## HfTiO4 [P21212]
PET-OMAD-S+D3(BJ) (machine-learned potential) results
unit cell volume: 131.0 Å³
number of atoms in the cell: 12

## hexagonal LuCaNaH6 [P-6, no. 174]
DFT-HSE06 results
unit cell volume: 98.27 Å³
number of formula units Z: 1

## orthorhombic Al2GaInP3As [Pmm2, no. 25]
PBE+D4 results
unit cell volume: 177.2 Å³
number of formula units Z: 1

## monoclinic FeLi2F5 [C2/c, no. 15]
r2SCAN+U results
unit cell volume (Z = 4): 334.4 Å³

## rhombohedral Ga2O3 [R3m, no. 160]
DFT (LDA) results
unit cell volume (hexagonal axes): 154.5 Å³
number of formula units Z: 3

## Ag2Cu4Al [R3m]
PET-OMat-S (machine-learned potential) results
unit cell volume (hexagonal axes): 298.0 Å³
number of atoms in the cell: 21
volume per atom: 14.19 Å³

## tetragonal BiMgCa [I4/mmm, no. 139]
r2SCAN+rVV10 results
unit cell volume (12 atoms): 334.2 Å³

## rhombohedral NbNaO3 [R3m, no. 160]
DFT-PBEsol results
unit cell volume (hexagonal axes, 15 atoms): 184.8 Å³
volume per atom: 12.32 Å³

## hexagonal CuCaAs [P63/mmc, no. 194]
DFT-r2SCAN results
unit cell volume (Z = 2): 118.9 Å³

## WC-type MoN
rSCAN results
unit cell volume (Z = 1): 20.14 Å³

## hexagonal Ga2Sc3Na3N6 [P-6, no. 174]
DFT-r2SCAN results
unit cell volume: 186.7 Å³
number of formula units Z: 1

## tetragonal AlTiIr2 [I4/mmm, no. 139]
DFT-r2SCAN results
unit cell volume: 113.9 Å³
number of formula units Z: 2

## monoclinic Pd5Pt2Fe2 [C2/m, no. 12]
DFT-PBEsol results
unit cell volume (18 atoms): 254.5 Å³

## tetragonal InIr2Nb2 [P4/mbm, no. 127]
PET-OMAD-S (machine-learned potential) results
unit cell volume: 171.6 Å³
number of formula units Z: 2

## monoclinic AlMgLi3Te2Se2 [P21/c, no. 14]
r2SCAN+rVV10 results
unit cell volume (Z = 4): 817.9 Å³

## orthorhombic TaSi5Ge6 [C222, no. 21]
DFT-PBEsol results
unit cell volume: 532.5 Å³
number of formula units Z: 2
volume per atom: 22.19 Å³